DFT results

compound  symmetry  case  theory  remark  result
BaZnSi (barium zinc silicide)  P-6m2, hexagonal  -  r2SCAN  -  reflectance (450 nm) 39 %; reflectance (550 nm) 32 %; reflectance (633 nm) 43 %; reflectance (650 nm) 45 %
Ti-Al compound Ti7Al6  R-3m, rhombohedral  -  r2SCAN  -  elastic constant (C11) 234 GPa; elastic constant (C12) 44.3 GPa; elastic constant (C13) 64.1 GPa; elastic constant (C33) 215 GPa; elastic constant (C44) 72.6 GPa; elastic constant (C14) 0.0 GPa
Cd2TeSe (112) surface  P-4m2, tetragonal  -  the study of adsorption in HSE06 (starting from r2SCAN+rVV10's structures)  -  adsorption energy of O by HSE06 2.43 eV; adsorption energy of S by HSE06 0.88 eV; adsorption energy of O less that of S by HSE06 1.55 eV
BaAg2GaSe4 (barium silver gallium selenide)  I222, orthorhombic  -  r2SCAN+rVV10  -  permittivity at 633 nm (ε1) 5.3; permittivity at 633 nm (ε2) 2.1
amorphous aluminum silicon boron oxide (Al0.69Si0.26B0.05O1.63)  -  -  r2SCAN+rVV10  a learned potential made the glass; this method failed its lab check; its conductivities tend to be low  Allen-Feldman thermal conductivity (600 K) 1.43 W/(m K)
LuV0.25Co0.75O3  Pnma, orthorhombic  disordered solid solution  r2SCAN+U  -  mixing energy -7.3 meV/atom; interaction parameter -0.194 eV per shared site; net spin moment 0.10 μB/atom; density 9.05 g/cm³; volume above Vegard's law 0.7 %
Mg5S4Se  I4/mmm, tetragonal  -  PBEsol  -  bulk modulus 76 GPa
RbAg3Mg4Sb4  I4mm  -  r2SCAN  -  volume 30.9 Å³ per atom
ScGaS2  P63/mmc  -  r2SCAN  -  bulk modulus 51 GPa
NaBiSi2O6  C2/c  -  r2SCAN  -  mean electron effective mass 1.00 electron masses
Cu3SiTe4  I-42m  -  r2SCAN+rVV10  -  net magnetic moment 0.00 μB per atom
LiCuBi2O2S2  P-4m2, tetragonal  -  r2SCAN+D3(BJ)  -  density 7.676 g/cm³; mean distance to the nearest neighbour 2.342 Å; lattice constant a 3.872 Å; lattice constant c 8.432 Å; mean distance from the Li site to its 8 nearest neighbours 2.556 Å
C12H12Br3N2Sb  P-1, triclinic  -  r2SCAN+rVV10  -  formation energy -0.13 eV per atom
YBiNi2O6 (yttrium bismuth nickel oxide)  R3, rhombohedral  -  r2SCAN+U  -  field gradient Vzz (Y) 7.06 ×10²¹ V/m²; field gradient's asymmetry (Y) 0.00; field gradient Vzz (Bi) 7.01 ×10²¹ V/m²; field gradient's asymmetry (Bi) 0.00; quadrupole coupling size (Bi) 71.5 MHz; highest NQR line (Bi) 11.9 MHz
Ba3HfSnPbO9  P3m1, trigonal  -  r2SCAN  doubtful  hole mass (harmonic mean over directions) 1.188 m_e
NbSbO4  Pna21  Te on Sb's site, in the growth that favours it most  r2SCAN with HSE06 band edges  -  formation energy with Fermi level in mid gap 0.10 eV
Ag2BeSnS4  I-42m  -  r2SCAN  signs depend on the cell's orientation  electrons' part of the Pockels coefficient (r41) 1.01 pm/V; electrons' part of the Pockels coefficient (r63) 1.06 pm/V
Rh-Pt-Ga compound Rh3Pt2Ga3  Immm, orthorhombic  -  r2SCAN  metallic, and in good metals electrons carry most of the heat  bulk over shear modulus 3.82; longitudinal sound speed 4.66 km/s; transverse sound speed 2.05 km/s; mean sound speed 2.32 km/s; Debye temperature 285 K; minimum lattice thermal conductivity 0.83 W/(m K)
Rb2NbCl4F2  C2/m, monoclinic  -  r2SCAN+rVV10  -  Neel temperature 7.7 K; mean field temperature 14 K; Curie Weiss temperature -14 K; magnon bandwidth 7.4 meV; fastest magnon speed 5.6 km/s; slowest magnon speed 0.59 km/s
Rb2LiBO3  C2  -  r2SCAN  -  mean electron effective mass 0.49 electron masses
P4ON6  Pnnm, orthorhombic  N-on-O antisite defect (NO), chemical potentials set by the host's decomposition products  r2SCAN with HSE06 band edges  -  formation energy with Fermi level at valence band top (charge 0) 1.88 eV; formation energy with Fermi level at valence band top (charge -1) 3.42 eV
Ce3CuSiS7  P63, hexagonal  -  r2SCAN  -  magnetisation 0.13 T
Zn-Ga-Al compound ZnGa2Al2  Ibam, orthorhombic  -  r2SCAN  -  quadrupole coupling size (Ga) 19.4 MHz; highest NQR line (Ga) 9.72 MHz; field gradient Vzz (Al) -0.76 ×10²¹ V/m²; field gradient's asymmetry (Al) 0.11; quadrupole coupling size (Al) 2.68 MHz; highest NQR line (Al) 0.802 MHz
B2 VRu  -  interchange of one Ru atom and one V atom, charge: 0  r2SCAN  -  energy to exchange two nearby atoms 0.80 eV